{"formula": "YScRu4", "sg": "F-43m, no. 216", "xc": "DFT (r2SCAN)", "first-neighbor distance r(Ru–Ru) [Å]": 2.61, "minimum scandium–ruthenium bond distance d_min [Å]": 3.07, "minimum yttrium–ruthenium bond distance d_min [Å]": 3.07}
{"formula": "Ca12Ag6In", "sg": "Im-3", "xc": "DFT (r2SCAN)", "first-neighbor distance r(Ag–Ag) [Å]": 2.74, "minimum calcium–silver bond distance d_min [Å]": 2.96, "minimum calcium–indium bond distance d_min [Å]": 3.62}